Compound, Space group, Method, Result
GaZn4Si, #47, PBEsol, unit cell volume (Z = 1) 89.16 Å³
Nb2ScK3O8, #164, r²SCAN+D3(BJ)-ATM, unit cell volume (Z = 1) 225.3 Å³; volume per atom 16.09 Å³